Computed values

| Formula | Space group | System | Functional | Result | lab value |
|---|---|---|---|---|---|
| Ba3CdF8 | Pm-3m | - | PET-OMAD-S (machine-learned potential) | bulk modulus B 71 GPa | - |
| Fe-Sn compound Fe5Sn | F-43m, cubic | transition: Curie | PBE linear response, mean field | TC^MFA (linear response) 1254 K | - |
| B1 lithium hydride | - | - | DFT-PBEsol | Poisson's ratio (Hill) 0.070; longitudinal sound velocity vl (polycrystalline) 10.75 km s⁻¹; polycrystalline shear wave velocity 7.312 km s⁻¹; Debye temperature from elastic wave velocities 1192 K | Poisson's ratio = 0.089 (polycrystal, 298 K, 7Li isotope, Voigt average of single-crystal constants, ultrasound), longitudinal speed of sound = 10.15 km/s (polycrystal, 298 K, 7Li isotope, Voigt average of single-crystal constants, ultrasound), transverse speed of sound = 6.83 km/s (polycrystal, 298 K, 7Li isotope, Voigt average of single-crystal constants, ultrasound), Debye temperature = 953 K (0 to 300 K, calorimetric, 7LiH, average over temperature range) |
| ilmenite-type magnesium metastannate | R-3, rhombohedral | - | DFT-PBEsol | ρ 5.592 g cm⁻³; average distance from each atom to its closest neighbor 2.045 angstrom; length of lattice vector a 5.279 angstrom; lattice parameter c 14.10 angstrom; ⟨d⟩ from the Sn site to its 6 NNs 2.090 angstrom | a = 5.234 Å (rhombohedral) |